DFT results

FeCo6Ni5 [Immm] | r²SCAN | net magnetic moment: 17.51 μB/formula unit